At the r2SCAN+rVV10 level, NbCo2CdP3 in Pm shows a total magnetic moment of 0.00 μB/formula unit.
At the r2SCAN+rVV10 level, Nd3Ir in Pnma (remark: 4f moments left out) shows a total magnetic moment of 0.31 μB/formula unit.
At the MGGAC level, Pt4NiHg in P4/mmm (remark: another spin order may be lower) shows a total magnetic moment of 1.85 μB/formula unit.
According to r2SCAN, La6FeSn2 in P-62m has a total magnetic moment of 0.00 μB/formula unit.
At the HSE06 level, GdAsO4 in I41/a (remark: other calculations of this phase find no net moment) shows a total magnetic moment of 7.00 μB/formula unit.
According to r2SCAN+D4, Ag3Bi2Te3I3 in P31m has a total magnetic moment of 0.00 μB/formula unit.
At the r2SCAN level, RhCo in P3m1 (remark: not the ground state) shows a total magnetic moment of 2.64 μB/formula unit.
According to r2SCAN, Gd3AlO6 in Cmc21 (remark: the magnetic order is undecided) has a total magnetic moment of 0.00 μB/formula unit.
According to r2SCAN+rVV10, ZrRu2O7 in P2/c has a total magnetic moment of 0.00 μB/formula unit.
According to r2SCAN, Sc2CoSi2 in Pbam has a total magnetic moment of 0.00 μB/formula unit.
According to r2SCAN, Gd2Ni2Al in Immm (remark: the magnetic order is undecided) has a total magnetic moment of 0.00 μB/formula unit.
According to r2SCAN, TaW2Au in P4/nmm has a total magnetic moment of 0.00 μB/formula unit.